Computed values

| compound | symmetry | functional | result |
|---|---|---|---|
| Na4BeCl6 | Cc | r2SCAN+rVV10 | electrons per atom (filled shells, Cl 3p) 5.6; band centre from the valence band top (filled shells, Cl 3p) -1.01 eV |
| Cs2TlPaBr8 | P2/m | r2SCAN+rVV10 | electrons per atom (filled shells, Cs 5p) 6.0; band centre from the valence band top (filled shells, Cs 5p) -7.60 eV; electrons per atom (filled shells, Tl 6s) 2.0; band centre from the valence band top (filled shells, Tl 6s) -3.66 eV; electrons per atom (filled shells, Tl 6p) 0.8; electrons per atom (filled shells, Pa 6d) 2.6 |
| (NH4)2NbOF5 | C2/c | r2SCAN+rVV10 | electrons per atom (filled shells, O 2p) 4.7; band centre from the valence band top (filled shells, O 2p) -0.59 eV; electrons per atom (filled shells, F 2p) 5.6; band centre from the valence band top (filled shells, F 2p) -2.17 eV |
| Sr2ScSb2 | Ibam | r2SCAN+rVV10 | electrons per atom (filled shells, Sc 3d) 1.9; band centre from the valence band top (filled shells, Sc 3d) -1.66 eV; electrons per atom (filled shells, Sb 5s) 1.7; band centre from the valence band top (filled shells, Sb 5s) -9.39 eV; electrons per atom (filled shells, Sb 5p) 4.6; band centre from the valence band top (filled shells, Sb 5p) -2.50 eV |